formula, symmetry, method, result
cubic LuHfIr2, "Fm-3m, no. 225", DFT-PBE, conventional cell volume 293.1 Å³; number of formula units Z 4
orthorhombic Au4CoIn2Sn, "Pmm2, no. 25", DFT-PBE, cell volume (8 atoms) 162.5 Å³; volume per atom 20.31 Å³
CaTaO2N, P21/c, DFT (r2SCAN), unit cell volume (20 atoms) 244.0 Å³; volume per atom 12.20 Å³
trigonal Mg2Y3Al, "P-3m1, no. 164", PET-OMAD-S (machine-learned potential), cell volume V 150.1 Å³; number of atoms in the cell 6; volume per atom 25.02 Å³
tetragonal RbKNa2S2, "P4mm, no. 99", vdW-DF, unit cell volume 171.8 Å³; number of formula units Z 1
rhombohedral Cu6Sn, "R-3m, no. 166", DFT-PBEsol, "conventional cell volume (hexagonal axes, Z = 3) 269.6 Å³; volume per atom 12.84 Å³"
Cs4H4TeS3, Cm, MACE-MPA-0+D3(BJ) (machine-learned potential), unit-cell volume (24 atoms) 688.0 Å³; volume per atom 28.67 Å³
SrAgO2, P4/mmm, MACE-MPA-0 (machine-learned potential), volume of the unit cell 61.35 Å³; number of atoms in the cell 4
tetragonal Pt2Ni2Ru3Rh, "I4mm, no. 107", DFT-PBEsol, unit-cell volume 209.5 Å³; number of atoms in the cell 16
orthorhombic Sc4Al3Ge, "Pmm2, no. 25", MACE-MPA-0 (machine-learned potential), unit cell volume 163.4 Å³; number of atoms in the cell 8
monoclinic HgZn3SSe3, "Cm, no. 8", DFT (r2SCAN), cell volume 374.3 Å³; number of formula units Z 2
monoclinic TlZnVO4, "Cc, no. 9", DFT (r2SCAN), volume of the conventional unit cell 467.0 Å³; number of atoms in the cell 28
rocksalt RbI, "Fm-3m, no. 225", PET-OMat-S (machine-learned potential), cell volume 420.7 Å³; number of formula units Z 4
monoclinic CdZn3O4, "Pm, no. 6", DFT (LDA), unit cell volume 99.41 Å³; number of atoms in the cell 8; volume per atom 12.43 Å³
orthorhombic Ti2TaW3, "Cmmm, no. 65", DFT-PBEsol, conventional cell volume 190.5 Å³; number of atoms in the cell 12
monoclinic MgTi3Ta2C6, "C2/m, no. 12", DFT (r2SCAN), conventional cell volume 256.1 Å³; number of formula units Z 2
rhombohedral HfTa2Nb5, "R-3m, no. 166", DFT (r2SCAN), "unit-cell volume (hexagonal axes, Z = 3) 443.3 Å³"
MAX-phase Mo2GaC, -, DFT-PBEsol, volume of the conventional unit cell 104.1 Å³; number of formula units Z 2
trirutile-type Li2TiF6, -, DFT (r2SCAN), conventional cell volume (18 atoms) 189.7 Å³; volume per atom 10.54 Å³
NpN, P63/mmc, PET-OMat-S (machine-learned potential), unit cell volume 59.50 Å³; number of atoms in the cell 4; volume per atom 14.88 Å³
rhombohedral SnGe, "R-3m, no. 166", GFN1-xTB (tight binding), unit cell volume (hexagonal axes) 343.8 Å³; number of formula units Z 6; volume per atom 28.65 Å³
Al5P4As, R-3m, TM, volume of the conventional unit cell (hexagonal axes) 483.0 Å³; number of formula units Z 3; volume per atom 16.10 Å³
antifluorite K2Te, -, DFT-PBE, volume of the unit cell (12 atoms) 561.4 Å³
orthorhombic TiCoNi2Al2, "Cmmm, no. 65", EAM (force field), conventional cell volume (12 atoms) 164.8 Å³